DFT results

V on Al's site in Al2GeSe (space group I-42d) was studied in r2SCAN with HSE06 band edges, where its emission width at 300 K (hole capture at charge -1) equals 0.32 eV.